BSF (Amm2) was studied in PET-MAD-S 1.6+D3(BJ) (machine-learned potential), where its cell volume V equals 105.8 Å³ and its number of atoms in the cell equals 6.

Within HSE, AgInSeS (#24) is found to have a cell volume V (16 atoms) of 423.2 Å³.

Li6GeWS8 (P-42m) was studied in r²SCAN, where its cell volume V (16 atoms) equals 428.8 Å³.

Within r²SCAN+rVV10, RhNbF8 (#12) is found to have a cell volume V of 246.0 Å³, a number of atoms in the cell of 20 and a volume per atom of 12.30 Å³.

InGaTe (#156) was studied in r²SCAN+SOC, where its cell volume V (Z = 1) equals 82.31 Å³.

Cu3Ti-type Cu3Sn was studied in PET-OMAD-S (machine-learned potential), where its cell volume V equals 110.3 Å³ and its number of atoms in the cell equals 8.

MnPd2Ni (#123) was studied in PET-OMat-S (machine-learned potential) (remark: not the ground state), where its cell volume V equals 56.27 Å³ and its number of atoms in the cell equals 4.

Within r²SCAN, BaBiBO4 (#11) is found to have a cell volume V of 209.0 Å³, a number of atoms in the cell of 14 and a volume per atom of 14.93 Å³.